First-principles data

Calculations on cubic BiRhS (P2_13, #198) with DFT (r2SCAN) yield a nearest neighbours (Rh–S) of 2.47 Å and a nearest neighbours (Bi–S) of 2.64 Å.